Compound & Symmetry & Theory & Remark & Result \\
\hline
VCrRuGa & F-43m & PBEsol+SOC & doubtful & magnetic moment 1.89 μB/formula unit \\
vacancy-ordered double perovskite K2TiCl6 & Fm-3m & r2SCAN+rVV10 & - & total spin moment 0.00 μB/formula unit \\
triclinic CsCrAsPTe7 & P1 & SCAN & another spin order may be lower & M_tot per f.u. 3.00 μB \\
monoclinic PdCrTe4 & P2/m & r2SCAN+rVV10 & - & total spin moment per formula unit 0.00 μB \\
orthorhombic KAgS & Pnma & HSEsol & - & net moment per formula unit 0.00 μB \\
orthorhombic CoCu3 & Cmmm & PBEsol & another spin order may be lower & total spin moment 1.29 μB per formula unit \\
orthorhombic K4MgPtS4 & Pccm & HSE06 & - & total spin moment per formula unit 0.00 μB \\
C11b TaNi2 & - & r2SCAN & - & total magnetic moment 0.00 μB/formula unit \\
Heusler LiNi2Sn & - & r2SCAN & - & magnetic moment per formula unit 0.00 μB \\
Rb2CF6 & I-42m & r2SCAN & - & total magnetic moment 0.00 μB per formula unit \\
LuFe6Sn6 & P6/mmm & r2SCAN & - & net moment 0.00 μB/formula unit \\
Zr7TiN8 & Fm-3m & r2SCAN & - & magnetic moment per formula unit 0.00 μB \\
trigonal TaWCrN3 & P3m1 & r2SCAN+rVV10 & another spin order may be lower & total magnetic moment 2.11 μB/formula unit \\
cubic RbSrBO3 & P2_13 & r2SCAN & - & total spin moment 0.00 μB/formula unit \\
monoclinic Ni5O4(AsO4)2 & C2/m & r2SCAN & - & magnetic moment 0.00 μB/formula unit \\
Y3URu4 & I-43m & PBE & - & total magnetic moment per formula unit 0.00 μB \\